Computed values

crystal & space group & system & theory & result \\
\hline
C$_2$Cr$_3$Mo$_2$ & C2/m, monoclinic & - & DFT-r2SCAN & mean imaginary part of the interband dielectric function from 800 to 2500 nm 58 \\
BGGSe & P1, triclinic & electrons in the conduction band & r²SCAN + SOC & Seebeck coefficient at 600 K and a carrier concentration of 1e+18 cm⁻³ -679 μV K⁻¹; Seebeck coefficient at 600 K and a carrier concentration of 1e+19 cm⁻³ -481 μV K⁻¹; Seebeck coefficient at 600 K and a carrier concentration of 1e+20 cm⁻³ -284 μV K⁻¹; Seebeck coefficient at 600 K and a carrier concentration of 1e+21 cm⁻³ -102 μV K⁻¹ \\
Ac$_2$NiO$_6$Sn & P2$_1$/c, monoclinic & - & r²SCAN+U & electron effective mass perpendicular to the ab plane 1.1 m_0; m$_e$* along b 1.5 m_0; electron effective mass along the a axis 1.7 m_0 \\
Ca$_2$IrMg$_3$ & P6$_3$/mmc, hexagonal & - & DFT-r2SCAN & Im ε$_{inter}$ at ħω = 3 eV 6.8; Im ε$_{inter}$ at ħω = 5 eV 2.2 \\
Ag$_3$CaSc$_2$ & P4/mmm, tetragonal & - & DFT-r2SCAN & closest Sc–Ag contact distance 2.90 angstrom; closest Ca–Ag contact distance 3.23 angstrom \\
ordered Mg$_{0.25}$Zn$_{0.75}$Te & I$\bar{4}$2m, tetragonal & - & DFT-r2SCAN & aa component of the lattice thermal conductivity tensor at 300 K (BTE with r2SCAN force constants) 12.77 W/mK; lattice thermal cond. κ$_{latt}$ ∥ b (T = 300 K, r2SCAN, Boltzmann eq.) 12.77 W/mK; phonon thermal conductivity along the c axis at 300 K from r2SCAN Boltzmann transport calculations 12.04 W/mK; phonon mean free path at which the normalized cumulative κ$_L$ reaches 0.5 (BTE with r2SCAN, T = 300 K) 400.6 nm; direction-averaged phonon thermal conductivity of the isotopically pure crystal at 300 K from the Boltzmann transport equation with r2SCAN 12.88 W/mK; four-phonon (4ph) share of scattering among the phonons responsible for heat transport at 300 K from the Peierls–Boltzmann equation in r2SCAN 18.7 % \\
RhScZr & Cmcm, orthorhombic & - & DFT-r2SCAN & Im ε$_{inter}$ at ħω = 3 eV 12; Im ε$_{inter}$ at ħω = 5 eV 9.8 \\
LiMnSiO4 & Cmcm & (110) surface & DFT-r2SCAN & r2SCAN E$_{ads}$(CH$_4$, molecular) -0.13 eV \\
Ag$_7$Na$_6$ & R$\bar{3}$m, rhombohedral & - & r²SCAN, Reuss's bound at 300 K & bulk modulus (Reuss bound) at 300 K calculated with r²SCAN 30.6 GPa \\
HfTaVC2 & R3m & Si substituting for C (next to 3 Ta and 3 V), 1 in 14 & r²SCAN+SOC & average DOS within approximately ±0.4 eV of the Fermi level 0.455 states/eV per atom \\
C$_6$H$_6$CuIN$_2$O & P2$_1$/c, monoclinic & - & r²SCAN+rVV10 shifted to the HSE06 gap & calculated absorption onset relative to the band gap 0.57 eV; absorption threshold for vertical transitions at α = 10 μm⁻¹ 3.08 eV; direct-transition absorption coefficient α(589 nm) 0.36 per μm; ideal solar cell efficiency for a 0.5 μm thick absorber with direct absorption only 14.4 % \\
Pb6ZrO8 & P21/c & gap: HSE06, wavelength: 248, period: 100, width: 30, height: 180 & Meep, on r²SCAN with the gap of HSE06 & wire-grid polarisation extinction ratio for 248 nm light 58.8 dB; transmission of the wire grid at 248 nm 34 % \\